Formula & Symmetry & Theory & Transverse speed of sound in a polycrystal [km/s] & Elastic Debye temperature [K] \\
\hline
GaAlPSb & Pmm2 & PBE & 2.980 & 335.9 \\